{"formula": "Sc2SbSe", "sg": "Pmmn", "xc": "PET-OMAD-S (machine-learned potential)", "remark": "without LO-TO splitting", "top optical phonon [cm⁻¹]": 280}
{"formula": "Ti2Al3", "sg": "Fdd2", "xc": "PBEsol", "remark": "without LO-TO splitting", "top optical phonon [cm⁻¹]": 416}
{"formula": "SnAgSeF", "sg": "P4/nmm", "xc": "r2SCAN", "remark": "has imaginary modes; without LO-TO splitting", "top optical phonon [cm⁻¹]": 242}
{"formula": "TlK2Cl3", "sg": "Immm", "xc": "HSE06", "remark": "without LO-TO splitting", "top optical phonon [cm⁻¹]": 134}
{"formula": "Cd3SSeTe", "sg": "Imm2", "xc": "Stillinger-Weber (force field)", "remark": "without LO-TO splitting", "top optical phonon [cm⁻¹]": 363}
{"formula": "NiRhCaSi2", "sg": "I-4m2", "case": "under uniaxial strain of -1.2% in the [110] direction", "xc": "SevenNet-l3i5 (machine-learned potential)", "remark": "without LO-TO splitting", "top optical phonon [cm⁻¹]": 350}
{"formula": "In2MgGeN4", "sg": "I-4", "xc": "PBEsol", "remark": "without LO-TO splitting", "top optical phonon [cm⁻¹]": 677}
{"formula": "SnGe5", "sg": "Imm2", "case": "+4.5% equibiaxial strain in (010)", "xc": "LDA", "remark": "without LO-TO splitting", "top optical phonon [cm⁻¹]": 263}
{"formula": "Tl3Sr2BaS3Cl3", "sg": "Cm", "case": "+1% equibiaxial strain in (001)", "xc": "r2SCAN", "remark": "without LO-TO splitting", "top optical phonon [cm⁻¹]": 216}
{"formula": "ordered Hf0.75Zr0.25N", "sg": "Pmmm", "xc": "MACE-MPA-0 (machine-learned potential)", "remark": "without LO-TO splitting", "top optical phonon [cm⁻¹]": 479}
{"formula": "ZrNb3C3", "sg": "R3m", "case": "at 3 GPa", "xc": "PBEsol", "remark": "without LO-TO splitting", "top optical phonon [cm⁻¹]": 678}
{"formula": "SnBiO2F", "sg": "P21/m", "xc": "r2SCAN", "remark": "without LO-TO splitting", "top optical phonon [cm⁻¹]": 512}
{"formula": "InSc2Sb", "sg": "R-3m", "xc": "PBEsol", "remark": "without LO-TO splitting", "top optical phonon [cm⁻¹]": 234}
{"formula": "ZnSn4Te5", "sg": "I4/mmm", "xc": "PET-OMat-S (machine-learned potential)", "remark": "without LO-TO splitting", "top optical phonon [cm⁻¹]": 133}
{"formula": "Pb5Sn3O12", "sg": "P1", "case": "biaxially strained by +1% in the (001) plane, cell otherwise fixed", "xc": "r2SCAN", "remark": "without LO-TO splitting", "top optical phonon [cm⁻¹]": 612}
{"formula": "antiperovskite Ca3SnO", "sg": "Pm-3m", "case": "-1.5% uniaxial strain along [111]", "xc": "rev-vdW-DF2", "remark": "without LO-TO splitting", "top optical phonon [cm⁻¹]": 337}
{"formula": "GaCu3Y2", "sg": "Cm", "xc": "MACE-MPA-0 (machine-learned potential)", "remark": "without LO-TO splitting", "top optical phonon [cm⁻¹]": 193}
{"formula": "Fe2CsF6", "sg": "Pnma", "xc": "r2SCAN+U", "remark": "without LO-TO splitting", "top optical phonon [cm⁻¹]": 567}
{"formula": "Ti2HfSiC4", "sg": "P3m1", "case": "+0.8% equibiaxial strain in (0001)", "xc": "r2SCAN", "remark": "without LO-TO splitting", "top optical phonon [cm⁻¹]": 823}
{"formula": "Cu4SrP2", "sg": "R-3m", "xc": "PBEsol", "remark": "without LO-TO splitting", "top optical phonon [cm⁻¹]": 298}
{"formula": "Pt2TiSe3Te3", "sg": "P3m1", "xc": "r2SCAN+D3(BJ)", "remark": "without LO-TO splitting", "top optical phonon [cm⁻¹]": 280}
{"formula": "TiIr", "sg": "Cmmm", "case": "+0.75% biaxial strain in the (001) plane", "xc": "PBEsol", "remark": "without LO-TO splitting", "top optical phonon [cm⁻¹]": 298}
{"formula": "PbLa2I2", "sg": "R-3m", "xc": "PET-OMat-S+D3(BJ) (machine-learned potential)", "remark": "without LO-TO splitting", "top optical phonon [cm⁻¹]": 138}
{"formula": "Hg2MgSSe2", "sg": "P3m1", "xc": "PET-MAD-S 1.6 (machine-learned potential)", "remark": "without LO-TO splitting", "top optical phonon [cm⁻¹]": 357}
{"formula": "Tc2KCs3O8", "sg": "C2/m", "xc": "r2SCAN", "remark": "has imaginary modes; without LO-TO splitting", "top optical phonon [cm⁻¹]": 886}
{"formula": "PbAg6Mg5", "sg": "Immm", "xc": "PBEsol", "remark": "without LO-TO splitting", "top optical phonon [cm⁻¹]": 264}
{"formula": "AgLaCa2F8", "sg": "I4/mmm", "xc": "r2SCAN", "remark": "without LO-TO splitting", "top optical phonon [cm⁻¹]": 421}
{"formula": "TiTe2", "sg": "Fd-3m", "xc": "r2SCAN", "remark": "without LO-TO splitting", "top optical phonon [cm⁻¹]": 251}
{"formula": "Ca2TiRh3", "sg": "R-3m", "xc": "PET-OMat-S (machine-learned potential)", "remark": "without LO-TO splitting", "top optical phonon [cm⁻¹]": 236}
{"formula": "Al2Ir3Mo", "sg": "P4/mmm", "xc": "SG4", "remark": "without LO-TO splitting", "top optical phonon [cm⁻¹]": 422}
{"formula": "Sn2Ir2Mg", "sg": "P-3m1", "case": "-1.5% equibiaxial strain in (11-20)", "xc": "PET-OMat-S (machine-learned potential)", "remark": "without LO-TO splitting", "top optical phonon [cm⁻¹]": 302}
{"formula": "Ag2SrS2", "sg": "I41/amd", "case": "under uniaxial strain of -2% in the [110] direction", "xc": "PET-OMat-S (machine-learned potential)", "remark": "without LO-TO splitting", "top optical phonon [cm⁻¹]": 328}